Simulation summary

crystal  space group  theory  result
Ti2Nb3Zn3  Pmmm  r2SCAN  hull distance 61 meV/atom; cohesive energy 4.25 eV atom⁻¹; Fermi-level density of states 0.65 per eV per atom; unenhanced Sommerfeld coefficient γ 12.16 mJ/(mol K²); density ρ 7.34 g cm⁻³
YMgPt2P2  No. 194  r2SCAN  hull distance 12 meV/atom; cohesive energy 5.18 eV atom⁻¹; Fermi-level density of states 0.31 per eV per atom; unenhanced Sommerfeld coefficient γ 4.38 mJ/(mol K²); density ρ 8.91 g cm⁻³; formation enthalpy with spin-orbit coupling -1.169 eV atom⁻¹
Sc6InS4  No. 63  r2SCAN  hull distance 0.0 meV/atom; cohesive energy 5.17 eV atom⁻¹; Fermi-level density of states 0.53 per eV per atom; unenhanced Sommerfeld coefficient γ 13.8 mJ/(mol K²); density ρ 3.98 g cm⁻³
Ba2CaAlSi2  No. 72  r2SCAN  hull distance 72 meV/atom; cohesive energy 3.61 eV atom⁻¹; Fermi-level density of states 0.47 per eV per atom; unenhanced Sommerfeld coefficient γ 6.72 mJ/(mol K²); density ρ 3.68 g cm⁻³
PtZnIn  P-62m  r2SCAN  hull distance 80 meV/atom; cohesive energy 3.66 eV atom⁻¹; Fermi-level density of states 0.27 per eV per atom; unenhanced Sommerfeld coefficient γ 1.89 mJ/(mol K²); density ρ 11.84 g cm⁻³; formation enthalpy with spin-orbit coupling -0.455 eV atom⁻¹
La2Ni4PdP3  No. 115  r2SCAN  hull distance 101 meV/atom; cohesive energy 4.98 eV atom⁻¹; Fermi-level density of states 0.65 per eV per atom; unenhanced Sommerfeld coefficient γ 15.2 mJ/(mol K²); density ρ 7.50 g cm⁻³
Fe3Pt4Cu2  No. 12  r2SCAN  hull distance 28 meV/atom; cohesive energy 5.22 eV atom⁻¹; Fermi-level density of states 0.39 per eV per atom; unenhanced Sommerfeld coefficient γ 8.28 mJ/(mol K²); density ρ 14.57 g cm⁻³; formation enthalpy with spin-orbit coupling -0.257 eV atom⁻¹
Ca3GaSb3  No. 62  r2SCAN+rVV10  hull distance 2 meV/atom; cohesive energy 3.57 eV atom⁻¹; Fermi-level density of states 0.008 per eV per atom; unenhanced Sommerfeld coefficient γ 0.133 mJ/(mol K²); density ρ 4.52 g cm⁻³; formation enthalpy with spin-orbit coupling -0.991 eV atom⁻¹
V6CrSi  Amm2  r2SCAN  hull distance 63 meV/atom; cohesive energy 4.72 eV atom⁻¹; Fermi-level density of states 0.89 per eV per atom; unenhanced Sommerfeld coefficient γ 16.80 mJ/(mol K²); density ρ 6.28 g cm⁻³
Ca3GaP  No. 62  r2SCAN+rVV10  hull distance 86 meV/atom; cohesive energy 3.47 eV atom⁻¹; Fermi-level density of states 0.31 per eV per atom; unenhanced Sommerfeld coefficient γ 3.65 mJ/(mol K²); density ρ 2.69 g cm⁻³
Ni2PtSe6  C2/m  r2SCAN+rVV10  hull distance 15 meV/atom; cohesive energy 3.94 eV atom⁻¹; Fermi-level density of states 0.43 per eV per atom; unenhanced Sommerfeld coefficient γ 9.09 mJ/(mol K²); density ρ 7.65 g cm⁻³; formation enthalpy with spin-orbit coupling -0.360 eV atom⁻¹
Y2Pt3In5  No. 36  r2SCAN  hull distance 17 meV/atom; cohesive energy 4.59 eV atom⁻¹; Fermi-level density of states 0.49 per eV per atom; unenhanced Sommerfeld coefficient γ 11.6 mJ/(mol K²); density ρ 10.32 g cm⁻³; formation enthalpy with spin-orbit coupling -0.846 eV atom⁻¹